{"formula": "W5Mo2", "sg": "I4/mmm", "xc": "PBEsol", "unit-cell volume [Å³]": 219.7, "number of atoms in the cell": 14}
{"formula": "AgCdInSe3", "sg": "Cm", "xc": "PBEsol", "unit-cell volume (Z = 2) [Å³]": 331.3}
{"formula": "LuRe2SiC", "sg": "Cmcm", "xc": "r2SCAN", "unit-cell volume [Å³]": 303.4, "number of formula units Z": 4, "volume per atom [Å³]": 15.17}
{"formula": "Ba3Ca3Bi2SbH3", "sg": "R32", "xc": "HSE03", "unit-cell volume (hexagonal axes, Z = 3) [Å³]": 1053}
{"formula": "Ba2HfZrO6", "sg": "P4/mmm", "xc": "r²SCAN+D3(BJ)-ATM", "unit-cell volume (10 atoms) [Å³]": 146.4}
{"formula": "Zr5C2N3", "sg": "C2/m", "xc": "PBEsol", "unit-cell volume (20 atoms) [Å³]": 243.8, "volume per atom [Å³]": 12.19}
{"formula": "magnesium metastannate", "sg": "R3c", "xc": "PET-OMat-S (machine-learned potential)", "unit-cell volume (hexagonal axes, Z = 6) [Å³]": 347.3}
{"formula": "Mo3PtS4Te4", "sg": "R3m", "xc": "PET-MAD-S 1.6 (machine-learned potential)", "unit-cell volume (hexagonal axes) [Å³]": 803.3, "number of formula units Z": 3, "volume per atom [Å³]": 22.31}
{"formula": "SnPtSSe3", "sg": "Pm", "xc": "rVV10", "unit-cell volume [Å³]": 140.6, "number of atoms in the cell": 6}
{"formula": "CaSnN2", "sg": "I-42d", "xc": "r2SCAN", "unit-cell volume (16 atoms) [Å³]": 252.5}
{"formula": "Cd3ZnS4", "sg": "P-43m", "xc": "LDA", "unit-cell volume [Å³]": 179.3, "number of formula units Z": 1}
{"formula": "chalcopyrite cadmium germanium arsenide", "sg": "I-42d", "xc": "PET-OMat-S (machine-learned potential)", "unit-cell volume [Å³]": 422.7, "number of atoms in the cell": 16}
{"formula": "Cd2Pb2P3Sb", "sg": "C2", "xc": "HSE06", "unit-cell volume [Å³]": 464.9, "number of formula units Z": 2}
{"formula": "IrCrO4", "sg": "Cmmm", "xc": "PBEsol", "remark": "not the ground state", "unit-cell volume (12 atoms) [Å³]": 120.1}
{"formula": "CaMgAlPN4", "sg": "I-4", "xc": "r2SCAN", "unit-cell volume [Å³]": 179.7, "number of atoms in the cell": 16}
{"formula": "WNb2ReS8", "sg": "Pmm2", "xc": "GFN1-xTB (tight binding)", "remark": "doubtful: it relaxed to a cell whose proportions differ from the given one's by over 8%", "unit-cell volume (Z = 1) [Å³]": 193.2, "volume per atom [Å³]": 16.10}